tetragonal Ba2Au4In3Ge (barium gold indium germanide) in P-4m2 was studied in r²SCAN, where its size of the Ge NMR quadrupolar coupling C_Q equals 30.0 MHz and its highest pure quadrupole resonance frequency of germanium equals 5.00 MHz.
the AlPt/a-ZrO2 interface was studied in r²SCAN with HSE06 band edges (remark: a learned potential made the glass; doubtful), where its p-SBH equals 3.92 eV.
La5Zn2Ga5 in C2/m was studied in r²SCAN, where its La 5d partial density of states at the Fermi level per eV per La atom equals 0.75, its La 4f partial density of states at the Fermi level per eV per La atom equals 0.081, its Zn 3d partial density of states at the Fermi level per eV per Zn atom equals 0.013, its Ga 4s partial density of states at the Fermi level per eV per Ga atom equals 0.014 and its Ga 4p partial density of states at the Fermi level per eV per Ga atom equals 0.42.
tr6-calcium disilicide was studied in r²SCAN + spin-orbit coupling (remark: The undoped crystal's own electrons and holes change the coefficient by 10 μV/K or more up to 10²¹ per cm³ at 300 K, up to 10²¹ at 600 K and up to 10²¹ at 900 K, and the second set's often at heavier doping and lower temperature too. Those values, of which some even have their sign reversed, hang on the overlap, and on giving electrons and holes the same relaxation time. r2SCAN can close a real gap. HSE06 gives these bands no gap), where its S (undoped, τ ∝ 1/DOS, 300 K) equals -11 μV K⁻¹, its S (undoped, τ ∝ 1/DOS, 600 K) equals -18 μV K⁻¹ and its S (undoped, τ ∝ 1/DOS, 900 K) equals -16 μV K⁻¹.